Simulation summary

Experimentally, Po (Pm-3m) has a cohesive energy of 1.5 eV per atom (simple cubic) and a density of 9.32 g/cm³ (α, cubic, 293 K). r2SCAN+rVV10 gives alpha-polonium (Po) an energy above the hull (EAH) of 24 meV per atom, an energy of cohesion of 2.44 eV atom⁻¹, a density of states at the Fermi energy of 0.56 per eV per atom, a Sommerfeld constant without mass enhancement of 1.31 mJ/(mol K²), a theoretical density of 9.51 g/cc and a ΔHf (incl. SOC) of -0.003 eV atom⁻¹. PET-OMAD-S (machine-learned potential) gives HfAuIn in F-43m a lowest optical-branch frequency at the BZ center (negative for an imaginary mode) of 139.6 cm-1, an average linear CTE at 300 K of 8.820 ppm/K, a Gruneisen gamma at 300 K of 1.764, a constant-pressure heat capacity (Cp) at 300 K of 73.53 J/(mol K) and an absolute entropy at 298.15 K of 120.24 J/(mol K). r2SCAN gives SnPtRh2Sc4 in R-3m, No. 166 an energy above the hull (EAH) of 100 meV per atom, an energy of cohesion of 5.45 eV atom⁻¹, a density of states at the Fermi energy of 0.40 per eV per atom, a Sommerfeld constant without mass enhancement of 7.60 mJ/(mol K²), a theoretical density of 7.93 g/cc and a ΔHf (incl. SOC) of -0.953 eV atom⁻¹. r2SCAN predicts that Ti2Ni3Zn in P-3m1 has an energy above the hull (EAH) of 28 meV per atom, an energy of cohesion of 4.52 eV atom⁻¹, a density of states at the Fermi energy of 0.76 per eV per atom, a Sommerfeld constant without mass enhancement of 10.74 mJ/(mol K²) and a theoretical density of 7.35 g/cc. r2SCAN predicts that AuIn2 with Pt substituted for 3 of the 7 Au atoms has a relative volume of formation of -1.15 %, a formation enthalpy ΔHf of -0.448 eV/atom and a ΔE vs. competing phases of -0.0087 eV/atom. r2SCAN predicts that SrCa2Al9 in R-3m has an energy above the hull (EAH) of 22 meV per atom, an energy of cohesion of 3.46 eV atom⁻¹, a density of states at the Fermi energy of 0.43 per eV per atom, a Sommerfeld constant without mass enhancement of 12.1 mJ/(mol K²) and a theoretical density of 2.73 g/cc. r2SCAN predicts that Bi2MoTi5 in I4/mmm, No. 139 has an energy above the hull (EAH) of 88 meV per atom, an energy of cohesion of 4.33 eV atom⁻¹, a density of states at the Fermi energy of 0.91 per eV per atom, a Sommerfeld constant without mass enhancement of 17.20 mJ/(mol K²), a theoretical density of 8.52 g/cc and a ΔHf (incl. SOC) of -0.101 eV atom⁻¹. PET-MAD, harmonic, on a structure that the potential relaxed and DFT didn't gives RuAu2O6 in P-4n2, No. 118 an upper edge divided by lower edge of the lowest-frequency gap in the phonon spectrum computed with a machine-learning force field (1 without a gap) of 1.3, a MLIP zero-point energy E_ZPE of 67.8 meV per atom and a S_vib (298 K, MLIP) of 190.8 J/(mol K). r2SCAN gives Pt4RhBa2Sb3 in P-4m2, No. 115 an energy above the hull (EAH) of 95 meV per atom, an energy of cohesion of 4.71 eV atom⁻¹, a density of states at the Fermi energy of 0.58 per eV per atom, a Sommerfeld constant without mass enhancement of 13.7 mJ/(mol K²), a theoretical density of 10.84 g/cc and a ΔHf (incl. SOC) of -0.694 eV atom⁻¹. self-consistent phonons (a learned potential corrected by r2SCAN, on DFT's structure as the potential relaxed it when warm) predicts that aluminum arsenate (AlAsO4) in I-4, No. 82 (temperature: 300) has a lattice vibrational entropy at T = 300 K (SCPH, ML force field corrected to r2SCAN) of 102.0 J/(mol K), a lowest temperature of dynamical stability from SCPH with an r2SCAN-corrected MLIP of 0.0 K and an anharmonicity measure σ^A at 300 K without zero-point motion (SCPH, r2SCAN-corrected potential) of 0.21. PBEsol+DMFT gives NiAu8In5 in Amm2 a Sommerfeld coefficient γ of 13.65 mJ/(mol K²). r2SCAN gives Zn9Pt2La3 in Immm, No. 71 an energy above the hull (EAH) of 53 meV per atom, an energy of cohesion of 3.15 eV atom⁻¹, a density of states at the Fermi energy of 0.42 per eV per atom, a Sommerfeld constant without mass enhancement of 13.9 mJ/(mol K²), a theoretical density of 8.71 g/cc and a ΔHf (incl. SOC) of -0.539 eV atom⁻¹. r2SCAN gives AuPtNb in Cmcm, No. 63 an energy above the hull (EAH) of 15 meV per atom, an energy of cohesion of 5.65 eV atom⁻¹, a density of states at the Fermi energy of 0.60 per eV per atom, a Sommerfeld constant without mass enhancement of 4.23 mJ/(mol K²), a theoretical density of 16.29 g/cc and a ΔHf (incl. SOC) of -0.479 eV atom⁻¹. r2SCAN predicts that Al8Rh2Cr in Immm, No. 71 has an energy above the hull (EAH) of 37 meV per atom, an energy of cohesion of 4.46 eV atom⁻¹, a density of states at the Fermi energy of 0.17 per eV per atom, a Sommerfeld constant without mass enhancement of 4.4 mJ/(mol K²) and a theoretical density of 4.86 g/cc. r2SCAN gives Al8Cu4Pr in I4/mmm, No. 139 an energy above the hull (EAH) of 1 meV per atom, a density of states at the Fermi energy of 0.24 per eV per atom, a Sommerfeld constant without mass enhancement of 7.3 mJ/(mol K²) and a theoretical density of 5.09 g/cc. r2SCAN predicts that Hg6AgF12 in R-3, No. 148 has an energy above the hull (EAH) of 49 meV per atom, an energy of cohesion of 2.34 eV atom⁻¹, a density of states at the Fermi energy of 0.07 per eV per atom, a Sommerfeld constant without mass enhancement of 3.2 mJ/(mol K²), a theoretical density of 8.48 g/cc and a ΔHf (incl. SOC) of -1.470 eV atom⁻¹. r2SCAN predicts that Hg2Au2RbCs in P-3m1, No. 164 has an energy above the hull (EAH) of 9 meV per atom, an energy of cohesion of 1.84 eV atom⁻¹, a density of states at the Fermi energy of 0.26 per eV per atom, a Sommerfeld constant without mass enhancement of 3.72 mJ/(mol K²), a theoretical density of 8.25 g/cc and a ΔHf (incl. SOC) of -0.292 eV atom⁻¹. r2SCAN predicts that WPuB3 in P21/m, No. 11 has an energy above the hull (EAH) of 0.0 meV per atom, an energy of cohesion of 6.48 eV atom⁻¹, a density of states at the Fermi energy of 0.41 per eV per atom, a Sommerfeld constant without mass enhancement of 4.80 mJ/(mol K²), a theoretical density of 13.35 g/cc and a ΔHf (incl. SOC) of -0.538 eV atom⁻¹. PBEsol+DMFT predicts that Ni2PdCo in R3m, No. 160 (ε_biax = +1.2% in the (0001) plane) has a Sommerfeld coefficient γ of 88.12 mJ/(mol K²). r2SCAN gives Ti6Ni5Ga in P-1 an energy above the hull (EAH) of 40 meV per atom, an energy of cohesion of 4.91 eV atom⁻¹, a density of states at the Fermi energy of 0.74 per eV per atom, a Sommerfeld constant without mass enhancement of 20.9 mJ/(mol K²) and a theoretical density of 6.53 g/cc. r2SCAN gives Ce2OSe2 in Ibam an energy above the hull (EAH) of 10 meV per atom, an energy of cohesion of 5.95 eV atom⁻¹, a density of states at the Fermi energy of 0.11 per eV per atom, a Sommerfeld constant without mass enhancement of 1.30 mJ/(mol K²) and a theoretical density of 6.37 g/cc. PBEsol+DMFT predicts that Ni2Hf2Mg in P4/mbm, No. 127 has a Sommerfeld coefficient γ of 7.850 mJ/(mol K²). a learned potential, harmonic, on a structure that the potential relaxed and DFT didn't gives In8ZnY7Te16 in R-3m, No. 166 (element: Zn) an upper edge divided by lower edge of the lowest-frequency gap in the phonon spectrum computed with a machine-learning force field (1 without a gap) of 1, a MLIP zero-point energy E_ZPE of 16.8 meV per atom, a S_vib (298 K, MLIP) of 1565 J/(mol K) and a MLIP-predicted mean zinc phonon frequency of 48 cm-1. r2SCAN predicts that SnPd12La4 in Im-3m, No. 229 has an energy above the hull (EAH) of 0.0 meV per atom, an energy of cohesion of 4.86 eV atom⁻¹, a density of states at the Fermi energy of 0.30 per eV per atom, a Sommerfeld constant without mass enhancement of 11.9 mJ/(mol K²), a theoretical density of 9.85 g/cc and a ΔHf (incl. SOC) of -0.847 eV atom⁻¹.